When SrCeAsP [R3m] is calculated with r²SCAN+rVV10 shifted to the HSE06 gap, the refractive index at 589 nm (across c) is 4.45 and the refractive index at 589 nm (along c) is 3.52.
When Ba₂Y₂Zn₈O₁₃ (barium yttrium zinc oxide) [P1] is calculated with r2SCAN, the lattice thermal conductivity in its best direction at 300 K by the Boltzmann equation in r2SCAN is 1.86 W/(m K).